| compound | symmetry | case | method | result | measured |
|---|---|---|---|---|---|
| orthorhombic Sc2SbS | No. 62 | - | r²SCAN | energy above hull 0.0 meV/atom; cohesive energy 5.02 eV/atom; states at Fermi level 0.36 per eV per atom; unenhanced Sommerfeld coefficient 3.36 mJ/(mol K²); density 4.58 g/cm³; formation energy with spin-orbit coupling -1.631 eV/atom | - |
| Ti3P | I-4 | - | r²SCAN | energy above hull 16 meV/atom; cohesive energy 5.27 eV/atom; states at Fermi level 0.62 per eV per atom; unenhanced Sommerfeld coefficient 5.88 mJ/(mol K²); density 4.72 g/cm³ | Ti3P (P42/n): density 4.64 g/cm³ (X-ray) |
| TaV5W6 | Immm | - | PBEsol+DMFT | electronic heat capacity coefficient γ 25.33 mJ/(mol K²) | - |
| D019 WCo3 | - | uniaxially strained by -1% along [0001] | PBEsol+DMFT | electronic heat capacity coefficient γ 17.100 mJ/(mol K²) | - |
| orthorhombic SrFe2Al10 | No. 63 | - | r²SCAN | energy above hull 33 meV/atom; cohesive energy 3.82 eV/atom; states at Fermi level 0.31 per eV per atom; unenhanced Sommerfeld coefficient 9.5 mJ/(mol K²); density 3.71 g/cm³ | - |
| CuBr3 | C2/m | - | PBEsol+DMFT | electronic heat capacity coefficient γ 11.504 mJ/(mol K²) | - |
| tetragonal Ti2Mn2Fe2GaAl | No. 115 | - | r²SCAN | energy above hull 27 meV/atom; cohesive energy 4.24 eV/atom; states at Fermi level 0.48 per eV per atom; unenhanced Sommerfeld coefficient 9.12 mJ/(mol K²); density 6.27 g/cm³ | - |
| monoclinic Sc2RuGeSi | No. 12 | - | r²SCAN | energy above hull 2 meV/atom; cohesive energy 5.52 eV/atom; states at Fermi level 0.52 per eV per atom; unenhanced Sommerfeld coefficient 6.20 mJ/(mol K²); density 5.54 g/cm³ | - |
| orthorhombic LaPtZn2 | No. 63 | - | r²SCAN | energy above hull 11 meV/atom; cohesive energy 3.91 eV/atom; states at Fermi level 0.43 per eV per atom; unenhanced Sommerfeld coefficient 4.04 mJ/(mol K²); density 9.61 g/cm³; formation energy with spin-orbit coupling -0.756 eV/atom | - |
| orthorhombic Ni8Sn2Sb | No. 71 | - | r²SCAN | energy above hull 55 meV/atom; cohesive energy 4.30 eV/atom; states at Fermi level 0.61 per eV per atom; unenhanced Sommerfeld coefficient 15.9 mJ/(mol K²); density 9.35 g/cm³; formation energy with spin-orbit coupling -0.087 eV/atom | - |
| antiperovskite tetracobalt nitride (Co4N) | - | uniaxially strained by +2% along [111] | PBEsol+DMFT | electronic heat capacity coefficient γ 154.40 mJ/(mol K²) | - |
| orthorhombic Pd4GaBi | No. 53 | - | r²SCAN | energy above hull 96 meV/atom; cohesive energy 3.95 eV/atom; states at Fermi level 0.38 per eV per atom; unenhanced Sommerfeld coefficient 5.40 mJ/(mol K²); density 11.29 g/cm³; formation energy with spin-orbit coupling -0.328 eV/atom | - |
| orthorhombic La2RhGa5 | No. 63 | - | r²SCAN | energy above hull 120 meV/atom; cohesive energy 4.14 eV/atom; states at Fermi level 0.33 per eV per atom; unenhanced Sommerfeld coefficient 6.24 mJ/(mol K²); density 7.23 g/cm³ | - |
| orthorhombic Zr3IrAl3 | No. 63 | - | r²SCAN | energy above hull 116 meV/atom; cohesive energy 5.66 eV/atom; states at Fermi level 0.57 per eV per atom; unenhanced Sommerfeld coefficient 9.31 mJ/(mol K²); density 6.98 g/cm³; formation energy with spin-orbit coupling -0.658 eV/atom | - |
| orthorhombic indium(II) sulfide (InS) | - | - | PET-OMAD-S (machine-learned potential) | lowest optical phonon at the zone centre (negative if imaginary) 36.95 cm⁻¹; mean linear thermal expansion coefficient at 300 K 16.99 10⁻⁶/K; mean Grüneisen parameter at 300 K 0.728; heat capacity at constant pressure at 300 K 47.10 J/(mol K); entropy at 298.15 K 71.12 J/(mol K) | heat capacity 48.1 J/(mol K) (298 K), standard entropy 67 J/(mol K) (298.15 K) |
| tetragonal Lu2FeGa8 | No. 123 | - | r²SCAN | energy above hull 4 meV/atom; cohesive energy 3.68 eV/atom; states at Fermi level 0.32 per eV per atom; unenhanced Sommerfeld coefficient 8.2 mJ/(mol K²); density 8.46 g/cm³ | - |